DFT results

Au6Bi5 (Cmmm) by DFT-r2SCAN => ε2^inter(0.5 eV) 108, ε2^inter(0.75 eV) 58, ε2^inter(1 eV) 41, ε2^inter(1.25 eV) 33, ε2^inter(1.5 eV) 31, ε2^inter(2 eV) 25
Sc2NiPt3Ga2 (P3m1) by DFT-r2SCAN => free-carrier plasma frequency 4.54 eV, root mean square (RMS) electron velocity on the Fermi surface 4.47 ×10⁵ m/s, electrical resistivity times electron MFP 12.2 ×10⁻¹⁶ Ω m², minimum plasma frequency 3.48 eV, ωp,max 4.99 eV, resistivity scaling figure of merit ρλ for the best axis 10.2 ×10⁻¹⁶ Ω m²
CrPd14Bi (P4/mmm) by DFT-r2SCAN => main component Vzz of the EFG tensor at Cr 1.06 ×10²¹ V/m², EFG asymmetry (Cr) 0.00, unsigned quadrupole coupling constant (QCC) of Cr 3.85 MHz, highest NQR transition frequency for Cr 1.92 MHz, main component Vzz of the EFG tensor at Bi -5.34 ×10²¹ V/m², EFG asymmetry (Bi) 0.00
CoAlCrBSe6 (R3) by r²SCAN+rVV10 (remark: the magnetic order is undecided) => highest magnetic moment on any atom 2.83 Bohr magnetons, magnetization 0.11 T, Fermi-level spin polarization magnitude 32 %, lowest energy among non-FM spin configurations, referenced to FM -2 meV per magnetic atom
Cs3GeAsSe5 (P21/c) by r²SCAN+SOC => SOC-induced valence-band spin splitting 0.00 meV, α (VB spin splitting) 0.00 eV Å, spin splitting ΔCB 0.00 meV, conduction-band spin-splitting constant α 0.00 eV Å
Ag2SO3 (P21/c) by DFT-HSE06 => calculated minimum direct band gap 3.578 eV [measured: optical gap = 3.31 eV (powder, UV-vis diffuse reflectance)]
ScF3(110)/monoclinic Ga2O3(100) interface by r²SCAN+rVV10 => work of interfacial separation 0.663 J/m2, closest atomic contact across the interface 1.91 Å, dipole-induced potential shift at the interface 2.39 eV
CaFe2As2 (I4/mmm) by DFT-r2SCAN => resistivity–mean free path product along the worst axis 107 ×10⁻¹⁶ Ω m²
TlFeO3 (Pnma) by r²SCAN+U => electron band mass 0.28 m0
ordered LaSe0.5S0.5 (P4/mmm) by r²SCAN+rVV10 => main component Vzz of the EFG tensor at Se 0.06 ×10²¹ V/m², EFG asymmetry (Se) 0.00, main component Vzz of the EFG tensor at S -0.06 ×10²¹ V/m², EFG asymmetry (S) 0.00, unsigned quadrupole coupling constant (QCC) of S 0.098 MHz, highest NQR transition frequency for S 0.049 MHz
ordered Zn1.5Cd0.5GaNO2 (P1), +1.5% axial strain along [100] at fixed cross-section by DFT-r2SCAN => mh* (harmonic average over directions) 0.480 m0, E_strained − E_unstrained 2.244 meV/atom, axial stress under uniaxial loading (tensile positive) 3.984 GPa
FeRhPdMn (I-4m2), at 9 GPa by DFT-PBEsol => calculated energy band gap 0.00 eV
Hf3PtSe8 (C2/m) by HISS => calculated energy band gap 1.27 eV
Cu7Ag (Cmmm) by DFT-r2SCAN => DOS at the Fermi level 0.27 per eV per atom
Mg8Mn3O11 (R-3m) by r²SCAN+U => Mg RMS displacement per axis at 0 K 0.048 Å, Mn RMS displacement per axis at 0 K 0.042 Å, O RMS displacement per axis at 0 K 0.052 Å
Cd2Ni3Si (R-3m) by DFT (LDA) (remark: without LO-TO splitting) => highest optical phonon frequency at Γ 426 1/cm
Ni5O4(AsO4)2 (C2/m) by DFT-r2SCAN => calculated energy band gap 0.00 eV
MoO3(100)/MgGeP2(110) interface by r²SCAN+rVV10 => work of interfacial separation 0.58 J/m2, closest atomic contact across the interface 1.87 Å, dipole-induced potential shift at the interface 1.81 eV
melt-quenched amorphous Si25.7Zr7.7O66.7 by r²SCAN+rVV10 (remark: a learned potential made the glass) => ρ 2.885 g/cm^3, E 70.556 GPa, mean coordination of the cations 4.350, average distance between bonded atoms 1.746 Å, formation energy -3.097 eV atom⁻¹
CsGeTaS5 (P-1), at 3 GPa by DFT-PBEsol (remark: doubtful) => electron band mass 0.26 m0
Ca2NiAl4Si2 (I4/mmm) by DFT-r2SCAN => main component Vzz of the EFG tensor at Ca 0.92 ×10²¹ V/m², EFG asymmetry (Ca) 0.00, unsigned quadrupole coupling constant (QCC) of Ca 0.904 MHz, highest NQR transition frequency for Ca 0.194 MHz, main component Vzz of the EFG tensor at Ni -0.01 ×10²¹ V/m², main component Vzz of the EFG tensor at Al 2.88 ×10²¹ V/m²
Pt3Cu3Ga2 (Pmmm) by DFT-r2SCAN => real relative permittivity (n² − k²) at 633 nm -6.9, dielectric loss factor ε″ at 633 nm wavelength 21
NaBO2 (C2/c) by HSE06+BSE => lowest direct exciton binding energy 1.357 eV, real part of the complex refractive index at 589 nm with excitonic effects 1.597 [measured: NaBO2 (R-3c): refractive index = 1.461 (at 589 nm, least principal value)]
La6YAg2 (C2/m) by DFT-r2SCAN => logarithmic volume derivative of the magnetic moment 2.46, modulus of hydrostatic compression 33.6 GPa